## SrCaMg2Ag4 in Pmm2
DFT (r2SCAN) results
a: 4.752 Å
lattice constant b: 7.129 Å
c: 5.773 Å
crystallographic density D<sub>x</sub>: 5.160 g/cm³
mean nearest-neighbor separation: 2.906 Å
shortest Ca nearest-neighbour distance: 3.151 Å

## AlTa<sub>4</sub>Te<sub>6</sub>Se<sub>2</sub> in Imm2, No. 44
r2SCAN+rVV10 shifted to the HSE06 gap results
computed optical absorption onset relative to E<sub>g</sub>: 0.44 eV
photon energy at which the direct absorption coefficient reaches 10 μm⁻¹: 1.19 eV
optical absorption coefficient for vertical transitions at a wavelength of 589 nm: 22 per μm
η<sub>max</sub> of an ideal 0.5 μm thick solar cell (direct transitions only): 16.4 %

## amorphous C<sub>53</sub>B<sub>28</sub>Si<sub>19</sub> (2.455 g/cm3)
r2SCAN+rVV10 results
remark: a learned potential made the glass
electronic dielectric constant ε<sub>el</sub>: 10.0
ε<sub>s</sub>: 13.2

## NbV<sub>3</sub>Cr<sub>4</sub> in P4/mmm, No. 123
DFT (r2SCAN) results
ε″ (interband, 0.5 eV): 54
ε″ (interband, 0.75 eV): 17
ε″ (interband, 1 eV): 13
ε″ (interband, 1.25 eV): 11
ε″ (interband, 1.5 eV): 12
ε″ (interband, 2 eV): 24

## Mg<sub>6</sub>AuBi<sub>2</sub> in P-62m, No. 189, (10-10)-oriented surface, 6.6-Å-thick slab
HISS results
computed energy gap: 0.00 eV

## K2Ag(CO3)2 in C2/m
hybrid DFT (HSE06) results
maximum magnitude of the atomic-sphere moment μ(Ag): 0.44 Bohr magnetons

## Cu<sub>2</sub>SiSe<sub>3</sub>(010) grown on RbLaO<sub>2</sub>(10-14)
r2SCAN+rVV10 with HSE06 band edges results
valence-band edge of Cu<sub>2</sub>SiSe<sub>3</sub> above that of RbLaO<sub>2</sub>: 1.51 eV
conduction-band edge of Cu<sub>2</sub>SiSe<sub>3</sub> above that of RbLaO<sub>2</sub>: -1.82 eV

## Sc<sub>4</sub>BBr<sub>2</sub>Cl<sub>3</sub> in C2/m, No. 12
DFT (r2SCAN) results
bare plasma frequency ω<sub>pl</sub>: 2.08 eV
r.m.s. Fermi speed: 3.00 ×10⁵ m/s
λ × ρ<sub>0</sub>: 36.8 ×10⁻¹⁶ Ω m²
min. plasma freq.: 0.63 eV
plasma frequency along the direction where it is highest: 3.40 eV
ρλ along the most favorable axis: 13.9 ×10⁻¹⁶ Ω m²

## Ca<sub>14</sub>Si<sub>19</sub> in R-3c, No. 167, Ca/Si site exchange, charge: 0
DFT (r2SCAN) results
E<sub>f</sub> (close antisite pair): 2.37 eV

## Ni<sub>3</sub>Cu<sub>2</sub>Zn<sub>3</sub> in Immm, No. 71, +1.5% (001) biaxial strain
SOGGA results
computed energy gap: 0.00 eV

## α-B
DFT (r2SCAN) results
computed E<sub>g</sub>^dir: 2.032 eV
experimental value: B (amorphous): smallest direct gap 2.08 eV (298 K, onset of direct absorption, tentative assignment, 0.37 um film, optical absorption)

## VAt<sub>2</sub>Cl in Cmcm, No. 63
r2SCAN+rVV10 results
V magnetic moment: 1.87 Bohr magnetons
At magnetic moment: -0.09 Bohr magnetons

## TlMo<sub>2</sub>O<sub>2</sub>Cl<sub>7</sub> in Pmmn, No. 59
hybrid DFT (HSE06) results
computed minimum direct band gap: 2.48 eV

## K6Tl2Sb3 in C2/c
r2SCAN+rVV10 results
electron effective mass for density of states calculations: 2.8 mₑ
effective density of states at the conduction band edge at 300 K: 1.2e+20 cm^-3
energy distance from the lowest conduction band to the next: 0.00 eV
effective mass (holes): 1.3 mₑ
density-of-states mass m<sub>d</sub>* for holes: 2.3 mₑ
valence band effective density of states N<sub>v</sub> at 300 K: 8.9e+19 cm^-3

## FeTi<sub>2</sub>O<sub>5</sub> in C2/c, No. 15
r2SCAN+U results
vib. free energy (50 K): 69 meV/atom
vib. free energy (100 K): 68 meV/atom
vib. free energy (200 K): 60 meV/atom
vib. free energy (298 K): 46 meV/atom
vib. free energy (600 K): -34 meV/atom
vib. free energy (1000 K): -195 meV/atom

## IrNiCuAl in Pmmm, No. 47
WC results
computed energy gap: 0.00 eV

## ordered Ag<sub>2</sub>ZnIn<sub>0.5</sub>Ga<sub>0.5</sub> in Cmmm, No. 65, uniaxially strained by +0.75% along [001]
hybrid DFT (HSE06) results
lowest zone-center optical phonon frequency (negative if imaginary): 37.10 cm-1

## Sr<sub>3</sub>Ni<sub>4</sub>Ga<sub>2</sub> in C2/m, No. 12
DFT (r2SCAN) results
principal component of the electric field gradient at the gallium site: 9.80 ×10²¹ V/m²
asymmetry parameter of the electric field gradient at Ga: 0.29
Ga quadrupolar coupling magnitude: 40.5 MHz
position of the highest-frequency peak in the gallium NQR spectrum: 20.5 MHz

## Ti<sub>4</sub>Pt<sub>3</sub>Cu<sub>4</sub> in Immm, No. 71
DFT (r2SCAN) results
bare plasma frequency ω<sub>pl</sub>: 3.97 eV
r.m.s. Fermi speed: 3.95 ×10⁵ m/s
λ × ρ<sub>0</sub>: 13.1 ×10⁻¹⁶ Ω m²
min. plasma freq.: 1.09 eV
plasma frequency along the direction where it is highest: 5.03 eV
ρλ along the most favorable axis: 8.36 ×10⁻¹⁶ Ω m²

## Sc<sub>6</sub>SbAs<sub>3</sub>S<sub>2</sub> in C2/m, No. 12
DFT (r2SCAN) results
L*: 65
CIE a*: 0.00
color parameter b*: -4
chroma (C*<sub>ab</sub>): 4

## MgCd<sub>2</sub>S<sub>3</sub> in P-3m1, No. 164, biaxially strained by +4.5% in the (0001) plane, cell otherwise fixed
RS-DDH results
computed E<sub>g</sub>^dir: 2.374 eV

## Pd<sub>2</sub>Zn in Pnma, No. 62
DFT (r2SCAN) results
ε″ (interband, 3 eV): 10
ε″ (interband, 5 eV): 5.1

## KPtIn3 in P4/nmm
r2SCAN+rVV10 results
atomic volume: 32.8 Å³ per atom

## Sr<sub>8</sub>Al<sub>7</sub> in P2<sub>1</sub>3, No. 198, (110)-oriented surface, Sr (out of SrAl) termination above Sr, Al (out of SrAl) and Sr
DFT (r2SCAN) results
direction-averaged surface stress (tensile positive): 0.2 N/m

## CaMg<sub>2</sub>Bi<sub>2</sub> in P-3m1, No. 164, Pm<sub>Ca</sub> center, in the growth environment that most promotes this defect
r2SCAN+rVV10 with HSE06 band edges results
remark: further charges may be stable
formation energy with the Fermi level at midgap: 0.11 eV

## NaPb<sub>2</sub>IO<sub>6</sub> in P2<sub>1</sub>/c, No. 14
DFT (r2SCAN) results
electron effective mass along b: 1.3 mₑ
m<sub>e</sub>* (9° from c*): 1.8 mₑ
electron effective mass m<sub>e</sub>* at 9° from a: 5.1 mₑ

## ZrRuSi in Pnma
DFT (r2SCAN) results
bare plasma frequency ω<sub>pl</sub>: 2.27 eV
r.m.s. Fermi speed: 3.26 ×10⁵ m/s
λ × ρ<sub>0</sub>: 32.3 ×10⁻¹⁶ Ω m²
min. plasma freq.: 1.96 eV
plasma frequency along the direction where it is highest: 2.59 eV
ρλ along the most favorable axis: 24.2 ×10⁻¹⁶ Ω m²

## SrAcAl<sub>3</sub>O<sub>7</sub> in Cmm2, No. 35
DFT (r2SCAN) results
vib. free energy (50 K): 75 meV/atom
vib. free energy (100 K): 74 meV/atom
vib. free energy (200 K): 65 meV/atom
vib. free energy (298 K): 49 meV/atom
vib. free energy (600 K): -33 meV/atom
vib. free energy (1000 K): -196 meV/atom

## Cr<sub>3</sub>Mn in P4/mmm, No. 123
DFT (r2SCAN) results
ε<sub>1</sub> at 633 nm: 6.7
ε<sub>2</sub> at 633 nm: 15

## LaCo2PN in Cmcm
DFT (r2SCAN) results
bare plasma frequency ω<sub>pl</sub>: 2.44 eV
r.m.s. Fermi speed: 2.27 ×10⁵ m/s
λ × ρ<sub>0</sub>: 20.7 ×10⁻¹⁶ Ω m²
min. plasma freq.: 1.85 eV
plasma frequency along the direction where it is highest: 2.99 eV
ρλ along the most favorable axis: 16.1 ×10⁻¹⁶ Ω m²

## MnRuRhGe in F-43m, No. 216
DFT (r2SCAN) results
atomic volume: 13.6 Å³ per atom

## NiPtF6 in R-3
r2SCAN+U results
constant-volume specific heat (Cv, 298 K): 0.437 J g⁻¹ K⁻¹